Computed values

- AlSiP [Cm]: AFQMC E_coh 4.417 eV/atom
- Au2AsP2 [C2/m, monoclinic]: r2SCAN with spin–orbit coupling (remark: The undoped crystal's own electrons and holes change the coefficient by 10 μV/K or more up to 10²⁰ per cm³ at 300 K, up to 10²⁰ at 600 K and up to 10²⁰ at 900 K, and the second set's often at heavier doping and lower temperature too. Those values, of which some even have their sign reversed, hang on the overlap, and on giving electrons and holes the same relaxation time. r2SCAN can close a real gap. HSE06 gives these bands no gap) σ/τ in the direction of maximum conductivity at zero doping and T = 300 K 22 ×10¹⁸ per Ω m s, σ/τ in the direction of maximum conductivity at zero doping and T = 600 K 26 ×10¹⁸ per Ω m s, σ/τ in the direction of maximum conductivity at zero doping and T = 900 K 33 ×10¹⁸ per Ω m s, electrical conductivity divided by relaxation time (undoped, second-best conducting axis, 300 K) 5.0 ×10¹⁸ per Ω m s, electrical conductivity divided by relaxation time (undoped, second-best conducting axis, 600 K) 6.3 ×10¹⁸ per Ω m s, electrical conductivity divided by relaxation time (undoped, second-best conducting axis, 900 K) 8.8 ×10¹⁸ per Ω m s
- CaAuBi [P63/mmc]: DFT (PBEsol) wavenumber of the lowest-lying optical phonon at the Brillouin zone centre (negative if imaginary) -60.72 1/cm
- Rh2TiGa [Fm-3m]: DFT (r2SCAN) average QTAIM atomic volume of Rh 17.6 Å3, average QTAIM atomic volume of Ti 9.0 Å3, average QTAIM atomic volume of Ga 12.0 Å3
- Ba2InBiP [P2_1/m, monoclinic]: r2SCAN+rVV10 principal EFG component Vzz at the In site -10.7 ×10²¹ V/m², indium electric field gradient (EFG) asymmetry parameter 0.21, magnitude of the In quadrupole coupling constant 199 MHz, highest In NQR frequency 33.1 MHz, principal EFG component Vzz at the Bi site -41.0 ×10²¹ V/m², bismuth electric field gradient (EFG) asymmetry parameter 0.48
- ordered Mg0.25Cd0.25Zn0.5S [P-42m, tetragonal], (001) plane strained biaxially by +2%, remaining dimensions unchanged: hybrid DFT (HSE06) wavenumber of the lowest-lying optical phonon at the Brillouin zone centre (negative if imaginary) 75.62 1/cm
- PdSiSe3 [C2/m, monoclinic]: r2SCAN with spin–orbit coupling (remark: The undoped crystal's own electrons and holes change the coefficient by 10 μV/K or more up to 10¹⁸ per cm³ at 900 K, and the second set's often at heavier doping and lower temperature too. Those values hang on the gap, and on giving electrons and holes the same relaxation time. r2SCAN usually makes a gap too narrow) Seebeck coefficient along the maximum-conductivity direction at zero doping and T = 600 K -836 uV/K, Seebeck coefficient along the maximum-conductivity direction at zero doping and T = 900 K -578 uV/K, intrinsic Seebeck coefficient along the second most conductive axis at 600 K -662 uV/K, intrinsic Seebeck coefficient along the second most conductive axis at 900 K -477 uV/K
- Hf2O(AsO4)2 [C2/m, monoclinic]: DFT (r2SCAN) K/μ 1.80, longitudinal speed of sound 4.90 km/s, sound velocity vT (shear mode) 2.76 km/s, Debye-averaged speed of sound 3.07 km/s, ΘD 380 K, theoretical minimum κL 1.0 W/(m K)
- MgIn2Te2Se2 [C2, monoclinic]: r2SCAN+rVV10 elastic tensor component C46 -0.3 GPa
- Ge3SiO8 [P3221], O 1s core level, reference: IrO2, in space group 136: DFT (r2SCAN) BE relative to the VBM 528.90 eV, chemical shift of the core level -1.10 eV, core-level binding energy shift due to initial-state effects -3.74 eV, final-state contribution to the core-level shift 2.64 eV
- GeSb4Se7 [P-3m1]: vdW-DF-cx elongation of the equilibrium crystal habit 1, degree of flatness of the equilibrium particle shape 2.3, proportion of the equilibrium particle surface occupied by the dominant facet type 42 %, mean specific surface energy of the Wulff polyhedron 0.32 J/m2, ΔEf (5 nm particle) -0.184 eV/atom, sphericity Ψ of the equilibrium particle shape 0.83
- V4Ru5Si [P4/mmm, tetragonal], 99Ru Mössbauer spectrum: DFT (r2SCAN) average isomer shift relative to Ru metal -0.04 mm/s
- WMoIrCu [Pmm2, orthorhombic], pressure: 10 GPa: DFT (LDA) density of states within about 0.2 eV of the Fermi energy 0.661 states/eV per atom, mean Fermi velocity ⟨vF⟩ 4.182 10⁵ m/s
- tetragonal chalcocite (Cu2S), copper vacancy defect: r2SCAN with HSE06 band edges charge-state transition level (0/1−) referenced to the VBM 0.07 eV, charge-state transition level (0/1−) under the CBM 1.66 eV
- Fr2S2O6 [P6_3mc, hexagonal]: DFT (r2SCAN) electron occupation of the 3p subshell per sulfur atom 1.8, VBM-referenced center of mass of the occupied S 3p partial DOS -6.25 eV, electron occupation of the 2p subshell per oxygen atom 4.9, VBM-referenced center of mass of the occupied O 2p partial DOS -2.63 eV
- Ag2CuAsO4 [P1], Cu on Ag's site, site 1a at 0 0 0: hybrid DFT (HSE06) charge-state transition level (1+/0) referenced to the VBM 0.63 eV, charge-state transition level (1+/0) under the CBM 0.46 eV
- ordered Cs0.5K0.5PtO2 [Pm, monoclinic], strontium on the cesium site, substituted fraction x = 1/4: hybrid DFT (HSE06) (remark: doubtful: the cells may differ in a second way, such as a distortion that only some of them made, so their differences needn't come from the stated change) density of states within about 0.4 eV of the Fermi energy 0.286 states/eV per atom
- IrAsS [Pca2_1, orthorhombic]: r2SCAN with spin–orbit coupling Sa (undoped, 900 K) -282 uV/K, thermoelectric power of the undoped crystal parallel to the b axis at 900 K -324 uV/K, intrinsic c-axis thermopower at 900 K -268 uV/K
- Ag4CdSi2S7 [Cc, monoclinic]: DFT (r2SCAN) average volume per atom 21.8 Å3/atom
- InOCl [Pmmn, orthorhombic], 300 K: r2SCAN+rVV10 median MFP of heat-carrying phonons 40 nm, median phonon group velocity (heat-carrying modes) 2.6 km/s, median relaxation time τ of the heat carriers 16 ps
- CrMnAs [P4/nmm, tetragonal]: DFT (r2SCAN) electronic DOS at the Fermi energy 0.16 per eV per atom
- Y6Zn5Si [Cmmm]: DFT (r2SCAN) average QTAIM atomic volume of Y 17.3 Å3, average QTAIM atomic volume of Zn 26.6 Å3, average QTAIM atomic volume of Si 31.7 Å3
- Al2RuPd [Fm-3m], on the lattice of Hf2RuPd: hybrid DFT (HSE06) (remark: doubtful) mean Fermi velocity ⟨vF⟩ 4.515 10⁵ m/s
- La6MgTe8 [Fm-3m]: r2SCAN+rVV10 average QTAIM atomic volume of Mg 7.3 Å3, average QTAIM atomic volume of La 24.4 Å3, average QTAIM atomic volume of Te 46.6 Å3